DFT results

At the r2SCAN shifted to the HSE06 gap level, monoclinic Na3LiPu2S6 in C2/m shows an index of refraction at 589 nm for light polarized perpendicular to the ab-plane of 2.44, a refractive index n along [010] at λ = 589 nm of 3.12 and a refractive index at 589 nm for light polarized along a of 3.49.
According to r2SCAN+U shifted to the HSE06 gap, trigonal BiCo(PO4)2 in P-3m1 has a refractive index at 589 nm (E ⊥ c) of 2.30 and an index of refraction along c at a wavelength of 589 nm of 2.38.
According to r2SCAN+rVV10 shifted to the HSE06 gap, Ba2MnZrS5 in Cmc21 has a refractive index at 589 nm for light polarized along a of 2.77, a refractive index n along [010] at λ = 589 nm of 2.77 and an index of refraction along c at a wavelength of 589 nm of 2.53.
At the r2SCAN shifted to the HSE06 gap+SOC level, orthorhombic BiCuSCl2 in Cmcm shows a refractive index at 589 nm for light polarized along a of 3.73, a refractive index n along [010] at λ = 589 nm of 3.30 and an index of refraction along c at a wavelength of 589 nm of 2.94.